CdI2-type VCl2 [P-3m1] by r²SCAN+U+rVV10 -> unit cell volume (3 atoms) 64.56 Å³, volume per atom 21.52 Å³
HfTa8Pt8AuAl9 [P31m] by r2SCAN -> unit cell volume (27 atoms) 500.3 Å³, volume per atom 18.53 Å³
hexagonal lanthanum(III) oxide by optB88-vdW -> conventional cell volume 82.30 Å³, number of atoms in the cell 5, volume per atom 16.46 Å³
C₁₄H₁₀As₄ [P-1] by r²SCAN+D3(BJ) -> volume of the conventional unit cell 343.0 Å³, number of formula units Z 1
Na2AgPO4 [I-42m] by PET-MAD-S 1.6 (machine-learned potential) -> unit cell volume (Z = 2) 217.6 Å³
K₂AuFeH₆ [P4/mmm] by PET-OMat-S (machine-learned potential) -> unit-cell volume (Z = 1) 124.4 Å³
CrRh₅ [Amm2] by PBEsol -> unit cell volume 157.6 Å³, number of atoms in the cell 12
MnRhBe₂ [Fm-3m] by r2SCAN -> unit cell volume (16 atoms) 168.8 Å³
ZnNiO₂ [R-3m] by r²SCAN+U -> unit cell volume (hexagonal axes) 113.4 Å³, number of formula units Z 3
rubidium hexafluoroplumbate(IV) [Fm-3m] by r²SCAN+rVV10 -> unit cell volume (36 atoms) 653.0 Å³
Ta₃Pd [Pm-3n] by r2SCAN -> unit cell volume 137.8 Å³, number of formula units Z 2
LiAu₃ [Pm-3m] by SevenNet-l3i5 (machine-learned potential) -> volume of the conventional unit cell (4 atoms) 67.65 Å³